Computed values

r2SCAN+rVV10 predicts that PuBr3-type dysprosium chloride has a κ-weighted median phonon MFP (r2SCAN, BTE, 300 K) of 25.0 nm, a direction-averaged phonon thermal conductivity of the isotopically pure crystal at 300 K from the Boltzmann transport equation with r2SCAN of 3.21 W/m-K, a four-phonon contribution to the total scattering rate of heat-carrying phonons at 300 K (BTE, r2SCAN) of 6 % and a vdW-corrected r2SCAN phonon thermal conductivity κph in the direction of best heat conduction at 300 K of 5.3 W/m-K.
optB88-vdW gives TaWMo (space group P3m1) a computed electronic band gap of 0.00 eV.
GGA-PBE predicts that GaAl2As2P (space group Cm) (+1.2% uniaxial strain along [100]) has a unit cell dimension a of 13.42 angstrom, a unit-cell edge length b of 3.996 angstrom, a c of 5.645 angstrom, a theoretical density of 3.698 g/cm3, an average distance from each atom to its closest neighbor of 2.427 angstrom and a shortest bond length from As to its first coordination sphere of 2.470 angstrom.
r²SCAN predicts that CdZnNCl (space group Pnma) has a theoretical density of 4.83 g/cm3 and an E_coh per atom of 2.65 eV/atom.
r²SCAN gives Ra3BaO4 (space group P6_3/mmc) a V/N of 22.8 Å³/atom.
r²SCAN gives strontium lanthanum aluminate (SrLaAlO4) (space group Cmcm) a theoretical density of 5.94 g/cm3 and an E_coh per atom of 6.40 eV/atom. As measured, SrLaAlO4 (tetragonal, I4/mmm) has a density of 5.93 g/cm³.
r²SCAN predicts that BaSrRh3Au (space group R3m) has a V/N of 20.4 Å³/atom.
derived from G0W0@r2SCAN (with r2SCAN's spin-orbit coupling added) gives ilmenite-type calcium metaplumbate a computed absolute deviation of the G0W0 bandgap with spin-orbit coupling from 2.3 eV of 0.81 eV.
HSE gives KLaCdAs2 (space group Cmc2_1) a computed smallest valence-to-conduction band separation at the same k-point of 1.35 eV.
r2SCAN+rVV10 gives Hg2Sb2Te3 (space group R-3m) a V/N of 30.6 Å³/atom.
r²SCAN predicts that CsTaMoO6 (space group Cc) has a V/N of 15.8 Å³/atom.
DFT-LDA predicts that zinc-blende cadmium selenide ((111) plane strained biaxially by +2.4%) has a directionally averaged hole effective mass (harmonic mean) of 0.218 m0, a strain energy of 8.773 meV/atom and a ⟨σ∥⟩ (tension positive) of 2.093 GPa. As measured, unstrained CdSe (P63mc) has a hole mass of 0.6 m_e (density-of-states).